First-principles data

Q: What does TM give for In2SbTe [P4/mmm]?
A: The unit cell volume (Z = 1) is 111.7 Å³ and the volume per atom is 27.93 Å³.

Task: estimate the rVV10 result for Br3Te [Cm].
Answer: unit-cell volume 542.4 Å³, number of formula units Z 4 and volume per atom 33.90 Å³